Calculated properties

PBEsol run on Hf5SiN8 (F-43m) finished: cell volume V = 681.4 Å³, number of atoms in the cell = 56